Calculated properties

## trigonal Th2AsON (P3m1, trigonal)
r2SCAN+rVV10 results
calculated band gap: 1.15 eV